Computed values

With DFT (r2SCAN), we obtain for Ba2CaMg [P4mm] an Im ε_inter at ħω = 0.5 eV of 57, an Im ε_inter at ħω = 0.75 eV of 41, an Im ε_inter at ħω = 1 eV of 25, an Im ε_inter at ħω = 1.25 eV of 20, an Im ε_inter at ħω = 1.5 eV of 16 and an Im ε_inter at ħω = 2 eV of 7.9.

With DFT (r2SCAN), we obtain for YbCuBi [P63/mmc] a ρ × λ (worst axis) of 107 ×10⁻¹⁶ Ω m².

Calculations on C4FeTb2 [Ibam] with DFT (r2SCAN) yield a N_5d(EF) of Tb in states/(eV·Tb atom) of 0.035, a N_3d(EF) of Fe in states/(eV·Fe atom) of 0.11 and a N_2p(EF) of C in states/(eV·C atom) of 0.021.

Calculations on Sr5Cd4In [P4/mmm] with DFT (r2SCAN) yield an EFG tensor eigenvalue Vzz for In of -5.05 ×10²¹ V/m², an asymmetry parameter of the electric field gradient at In of 0.00, an In NQCC (absolute value) of 94.3 MHz and a frequency of the uppermost In NQR line of 15.7 MHz.

Calculations on As3BaGe7P9 [P1] with DFT (r2SCAN) yield a ρ of 4.244 g/cm^3, an average nearest-neighbor distance ⟨dNN⟩ of 2.346 Å, a lattice parameter along the a axis of 8.046 Å, a unit cell dimension b of 8.062 Å, a lattice parameter c of 8.082 Å and an average distance from P to its 3 nearest neighbors of 2.334 Å.

With r2SCAN+rVV10, we obtain for Cu4Te4Zr [I-42m] a vibrational free energy at 50 K of 23 meV per atom, a vibrational free energy at 100 K of 17 meV per atom, a vibrational free energy at 200 K of -8 meV per atom, a vibrational free energy at 298 K of -44 meV per atom, a vibrational free energy at 600 K of -199 meV per atom and a vibrational free energy at 1000 K of -465 meV per atom.

With DFT (PBEsol), we obtain for a neutral missing niobium atom (site 1 of 2) in C6Hf2Nb3Ta [P-3m1] (supercell of 36 atoms) an electronic DOS in a window of about ±0.4 eV centered on the Fermi energy of 0.285 states/eV per atom.

With DFT (r2SCAN), we obtain for H2STh [Pmmn] an EFG tensor eigenvalue Vzz for Th of 19.6 ×10²¹ V/m², an asymmetry parameter of the electric field gradient at Th of 0.55, a Th NQCC (absolute value) of 1475 MHz, a frequency of the uppermost Th NQR line of 420 MHz, an EFG tensor eigenvalue Vzz for H of -0.49 ×10²¹ V/m² and an asymmetry parameter of the electric field gradient at H of 0.17.

Calculations on Co6Fe5Ga [Cmmm] (applied [001]–[010] shear of +2.25%) with WC yield a magnetic moment of 1.91 μ_B/atom.

Calculations on Ca2Co2Mg [Immm] with DFT (PBEsol) yield a frequency of the lowest Γ-point optical mode (negative values denote imaginary frequencies) of 119.9 cm^-1.

Calculations on a neutral missing rhodium atom in Ga4MgRh2 [P4_2/mnm] (supercell of 28 atoms) with DFT (LDA) yield an electronic DOS in a window of about ±0.4 eV centered on the Fermi energy of 0.385 states/eV per atom.

Calculations on fcc Co (++−− spin pattern) with DFT (PBEsol) (remark: doubtful) yield an energy referenced to the solution from a parallel initial spin alignment of 152.1 meV per Co atom.

With DFT (r2SCAN), we obtain for NpO5S [C2/c] an electron DOS effective mass of 5.1 m₀, an effective DOS Nc (T = 300 K) of 2.9e+20 cm^-3, an energy of the next same-spin conduction band above the lowest conduction band of 0.20 eV, an energy offset to the CBM of the other spin channel of 0.77 eV, a valence-band hole effective mass of 4.4 m₀ and a hole DOS mass mdh of 4.7 m₀.

With r2SCAN+rVV10, we obtain for PmSe4TbTl2 [P2/m] a barycentre of the filled part of the Se 4p band referenced to the valence band edge Ev of -2.62 eV.

Calculations on AlCu12Sn3 [P-6m2] with DFT (LDA) yield an electronic DOS in a window of about ±0.4 eV centered on the Fermi energy of 0.293 states/eV per atom.

Calculations on AlIn3Sb4 [I-42m] with r2SCAN+rVV10 and r2SCAN yield a highest electromechanical coupling k² in the thickness-shear mode of 0.2 %, a thin-film piezo coefficient e31f (max.) of 0.11 C/m² and an energy-harvesting figure of merit FOM_max of 0.1 GPa.